At the r²SCAN level, Mg₃Rh₄Sn in #123 shows a single-crystal elastic constant C11 of 265 GPa, a single-crystal elastic constant C12 of 76.4 GPa, a single-crystal elastic constant C13 of 98.3 GPa, a single-crystal elastic constant C33 of 236 GPa, a single-crystal elastic constant C44 of 90.8 GPa and a single-crystal elastic constant C66 of 68.4 GPa. At the r²SCAN level, MnSiPO in #26 shows a single-crystal elastic constant C44 of 50.9 GPa, a single-crystal elastic constant C55 of 20.7 GPa and a single-crystal elastic constant C66 of 18.5 GPa. At the r²SCAN level, Nb₂Co₄Zn₃ in #12 shows a single-crystal elastic constant C46 of -37.1 GPa. According to r²SCAN, SnSbF₅ in #9 has a single-crystal elastic constant C46 of 2.0 GPa. At the r²SCAN level, SrPd₄Si₄ in #87 shows a single-crystal elastic constant C16 of 13.7 GPa. According to r2SCAN+rVV10, La₄C₂Br₅ in #71 has a single-crystal elastic constant C11 of 79.0 GPa, a single-crystal elastic constant C12 of 37.4 GPa, a single-crystal elastic constant C13 of 4.3 GPa, a single-crystal elastic constant C22 of 84.0 GPa, a single-crystal elastic constant C23 of 10.4 GPa and a single-crystal elastic constant C33 of 75.8 GPa. At the r²SCAN level, MgZnGa₂ in #62 shows a single-crystal elastic constant C44 of 22.2 GPa, a single-crystal elastic constant C55 of 21.4 GPa and a single-crystal elastic constant C66 of 21.7 GPa. At the r2SCAN+rVV10 level, AgCd₂GaSe₄ in #8 shows a single-crystal elastic constant C11 of 71.8 GPa, a single-crystal elastic constant C12 of 37.0 GPa, a single-crystal elastic constant C13 of 42.7 GPa, a single-crystal elastic constant C22 of 71.4 GPa, a single-crystal elastic constant C23 of 44.0 GPa and a single-crystal elastic constant C33 of 74.4 GPa. According to r²SCAN, SrFeRuAs₂ in #119 has a single-crystal elastic constant C11 of 138 GPa, a single-crystal elastic constant C12 of 44.1 GPa, a single-crystal elastic constant C13 of 64.6 GPa, a single-crystal elastic constant C33 of 90.4 GPa, a single-crystal elastic constant C44 of 27.7 GPa and a single-crystal elastic constant C66 of 41.6 GPa. According to r²SCAN, Fe₄CoAl₅ in #123 has a single-crystal elastic constant C11 of 303 GPa, a single-crystal elastic constant C12 of 56.5 GPa, a single-crystal elastic constant C13 of 97.1 GPa, a single-crystal elastic constant C33 of 200 GPa, a single-crystal elastic constant C44 of 104 GPa and a single-crystal elastic constant C66 of 110 GPa. At the r²SCAN level, La₂Ni₄AgP₃ in #115 shows a single-crystal elastic constant C11 of 185 GPa, a single-crystal elastic constant C12 of 100 GPa, a single-crystal elastic constant C13 of 116 GPa, a single-crystal elastic constant C33 of 198 GPa, a single-crystal elastic constant C44 of 46.9 GPa and a single-crystal elastic constant C66 of 41.0 GPa. At the r²SCAN level, Mg2Ir3P in R-3m shows a single-crystal elastic constant C11 of 348 GPa, a single-crystal elastic constant C12 of 136 GPa, a single-crystal elastic constant C13 of 113 GPa, a single-crystal elastic constant C33 of 364 GPa, a single-crystal elastic constant C44 of 61.0 GPa and a single-crystal elastic constant C14 of 10.8 GPa. According to r²SCAN, Mg₂In₃VS₈ in #166 has a single-crystal elastic constant C11 of 123 GPa, a single-crystal elastic constant C12 of 57.2 GPa, a single-crystal elastic constant C13 of 47.2 GPa, a single-crystal elastic constant C33 of 127 GPa, a single-crystal elastic constant C44 of 23.6 GPa and a single-crystal elastic constant C14 of 10.4 GPa. At the r2SCAN+rVV10 level, Y6Sn2SbSe3 in C2/m shows a single-crystal elastic constant C46 of -11.7 GPa. According to r²SCAN, Ba₂Pt₂InSn₃ in #8 has a single-crystal elastic constant C11 of 70.9 GPa, a single-crystal elastic constant C12 of 37.4 GPa, a single-crystal elastic constant C13 of 31.7 GPa, a single-crystal elastic constant C22 of 111 GPa, a single-crystal elastic constant C23 of 63.7 GPa and a single-crystal elastic constant C33 of 93.2 GPa. At the r²SCAN level, Sr₂Pd in #62 shows a single-crystal elastic constant C44 of 14.1 GPa, a single-crystal elastic constant C55 of 7.0 GPa and a single-crystal elastic constant C66 of 18.8 GPa.